Simulation summary

Crystal, Symmetry, Case, Theory, Result
GaAgSiS4, "I-4, #82", at 600 K, r²SCAN, cubic-to-harmonic force ratio in percent at classical thermal displacements 25; percent of heat-carrying phonon scattering due to four-phonon processes 27; tunnelling contribution as a percentage of thermal conductivity 13
CuScOS, R-3m, at 300 K, r²SCAN, cubic-to-harmonic force ratio in percent at classical thermal displacements 18; percent of heat-carrying phonon scattering due to four-phonon processes 14; tunnelling contribution as a percentage of thermal conductivity 11
half-Heusler AlLiGe, -, at 600 K, r²SCAN, cubic-to-harmonic force ratio in percent at classical thermal displacements 27; percent of heat-carrying phonon scattering due to four-phonon processes 9; tunnelling contribution as a percentage of thermal conductivity 2
Y2BaTe4, "Cmcm, #63", at 300 K, r2SCAN+rVV10, cubic-to-harmonic force ratio in percent at classical thermal displacements 20; percent of heat-carrying phonon scattering due to four-phonon processes 19; tunnelling contribution as a percentage of thermal conductivity 11
Ta2Mn4O9, "P-3c1, #165", at 600 K, r2SCAN+U, cubic-to-harmonic force ratio in percent at classical thermal displacements 24; percent of heat-carrying phonon scattering due to four-phonon processes 14; tunnelling contribution as a percentage of thermal conductivity 31
NbTbBa2O6, "I4/m, #87", at 300 K, r²SCAN, cubic-to-harmonic force ratio in percent at classical thermal displacements 14; percent of heat-carrying phonon scattering due to four-phonon processes 25; tunnelling contribution as a percentage of thermal conductivity 29
GaIr2Nb2Sb, "I-42d, #122", at 600 K, r²SCAN, cubic-to-harmonic force ratio in percent at classical thermal displacements 17; percent of heat-carrying phonon scattering due to four-phonon processes 7; tunnelling contribution as a percentage of thermal conductivity 4
PdNi7Si8, "P-1, #2", at 300 K, r²SCAN, cubic-to-harmonic force ratio in percent at classical thermal displacements 18; percent of heat-carrying phonon scattering due to four-phonon processes 3
Ga2Ca3P4, "Pnnm, #58", at 300 K, r²SCAN, cubic-to-harmonic force ratio in percent at classical thermal displacements 19; percent of heat-carrying phonon scattering due to four-phonon processes 9; tunnelling contribution as a percentage of thermal conductivity 6
Ti3Ba4O10, "Fmm2, #42", at 300 K, r²SCAN, cubic-to-harmonic force ratio in percent at classical thermal displacements 15; percent of heat-carrying phonon scattering due to four-phonon processes 7; tunnelling contribution as a percentage of thermal conductivity 16
δ-Gd2Si2O7, "Pnma, #62", at 600 K, r²SCAN, cubic-to-harmonic force ratio in percent at classical thermal displacements 20; percent of heat-carrying phonon scattering due to four-phonon processes 9; tunnelling contribution as a percentage of thermal conductivity 20
Sn2Ru3Ta2, "R3m, #160", at 600 K, r²SCAN, cubic-to-harmonic force ratio in percent at classical thermal displacements 17; percent of heat-carrying phonon scattering due to four-phonon processes 5; tunnelling contribution as a percentage of thermal conductivity 4
PtP2S6, "C2, #5", at 300 K, r2SCAN+rVV10, cubic-to-harmonic force ratio in percent at classical thermal displacements 14; percent of heat-carrying phonon scattering due to four-phonon processes 5; tunnelling contribution as a percentage of thermal conductivity 0.00
LiFeSi2O6, P21/c, at 600 K, r2SCAN+U, cubic-to-harmonic force ratio in percent at classical thermal displacements 20; percent of heat-carrying phonon scattering due to four-phonon processes 19; tunnelling contribution as a percentage of thermal conductivity 37
InLaTe2, "Amm2, #38", at 300 K, r2SCAN+rVV10, cubic-to-harmonic force ratio in percent at classical thermal displacements 18; percent of heat-carrying phonon scattering due to four-phonon processes 21; tunnelling contribution as a percentage of thermal conductivity 7
ThSe3, "P21/m, #11", at 600 K, r2SCAN+rVV10, cubic-to-harmonic force ratio in percent at classical thermal displacements 26; percent of heat-carrying phonon scattering due to four-phonon processes 27; tunnelling contribution as a percentage of thermal conductivity 7